DFT results

We ran GGA-PBEsol on Ta<sub>4</sub>C<sub>3</sub>O (No. 221) (remark: doubtful: the cell and its end members may not have kept one structure) and found that its enthalpy of mixing ΔH<sub>mix</sub> from the Fm-3m end members TaC and TaO is -43.44 meV per atom.